Calculations on CrMg2N3 (Cmc21, No. 36) with r²SCAN yield an electrons per atom (filled shells, Cr 3d) of 4.2, a band centre from the valence band top (filled shells, Cr 3d) of -3.95 eV, an electrons per atom (filled shells, N 2p) of 4.5 and a band centre from the valence band top (filled shells, N 2p) of -3.53 eV.

With r²SCAN, we obtain for Ag5Au6Sb (Immm) an electrons per atom (filled shells, Ag 4d) of 9.9, a band centre from the Fermi level (filled shells, Ag 4d) of -4.63 eV, an electrons per atom (filled shells, Au 5d) of 9.8, a band centre from the Fermi level (filled shells, Au 5d) of -4.37 eV, an electrons per atom (filled shells, Sb 5s) of 1.9 and a band centre from the Fermi level (filled shells, Sb 5s) of -9.44 eV.